compound & space group & case & functional & remark & result & measured \\
\hline
non-crystalline 79Al$_{2}$O$_{3}$–21B$_{2}$O$_{3}$ (mol%) & - & - & r2SCAN+rVV10 & a learned potential made the glass & mass density (ρ) 2.999 g cm⁻³; modulus of elasticity 147.091 GPa; average coordination number of the cations 4.354; mean bond length ⟨d⟩ 1.755 Å; formation energy -3.063 eV atom⁻¹ & - \\
NbMo$_{3}$ & Immm, no. 71 & - & r²SCAN & - & calculated density 9.78 g cm⁻³; energy relative to competing phases 2 meV/atom; cohesive energy of the solid 5.92 eV atom⁻¹; DOS at E$_{F}$ 0.48 per eV per atom & - \\
amorphous Al50Si50 oxide & - & - & a learned potential & - & mass density (ρ) 2.465 g cm⁻³; number of atoms per unit volume 73.510 atoms/nm³; average coordination number of the cations 4.150 & - \\
calcium samarium oxyborate & Cm, no. 8 & - & r²SCAN & - & calculated density 3.69 g cm⁻³; energy relative to competing phases -3 meV/atom & - \\
Ru$_{2}$AgP$_{3}$ & P2$_{1}$/m, no. 11 & spin-unpolarized & r2SCAN+rVV10 & - & calculated density 7.58 g cm⁻³; cohesive energy of the solid 5.04 eV atom⁻¹; DOS at E$_{F}$ 0.201 per eV per atom & - \\
non-crystalline Ge$_{36}$Se$_{35}$Te$_{29}$ & - & - & r2SCAN+rVV10 & a learned potential made the glass & mass density (ρ) 4.865 g cm⁻³; modulus of elasticity 21.363 GPa; mean coordination 2.713; mean bond length ⟨d⟩ 2.508 Å; formation energy -0.082 eV atom⁻¹ & - \\
Sc$_{3}$GeS$_{2}$ & Immm, no. 71 & - & r2SCAN+rVV10 & - & calculated density 4.03 g cm⁻³; energy relative to competing phases -9 meV/atom; cohesive energy of the solid 5.60 eV atom⁻¹; DOS at E$_{F}$ 0.29 per eV per atom & - \\
zinc aluminum selenide & I$\bar{4}$, no. 82 & - & r²SCAN & - & calculated density 4.27 g cm⁻³; energy relative to competing phases -30 meV/atom; cohesive energy of the solid 3.67 eV atom⁻¹ & density = 4.37 g/cm³ (direct experimental density, not x-ray) \\
non-crystalline Si$_{0.72}$Al$_{0.22}$Ca$_{0.06}$O$_{0.407}$N$_{0.949}$ & - & - & r2SCAN+rVV10 & a learned potential made the glass & mass density (ρ) 2.919 g cm⁻³; modulus of elasticity 184.308 GPa; average coordination number of the cations 4.202; mean bond length ⟨d⟩ 1.824 Å; formation energy -1.685 eV atom⁻¹ & - \\
CaLaCr$_{2}$O$_{6}$ & Pmn2$_{1}$, no. 31 & - & r2SCAN+rVV10 & - & calculated density 5.72 g cm⁻³; energy relative to competing phases 3 meV/atom; cohesive energy of the solid 6.11 eV atom⁻¹ & - \\
Bi7Ta3O18 & C2/m & - & r²SCAN & - & calculated density 9.33 g cm⁻³; energy relative to competing phases 4 meV/atom; cohesive energy of the solid 5.27 eV atom⁻¹ & Bi7Ta3O18 (phase not stated): density = 9.395 g/cm³ (from XRD lattice parameters) \\
La2Rh3PdSn4 & P-4m2 & - & r²SCAN & - & calculated density 8.77 g cm⁻³ & - \\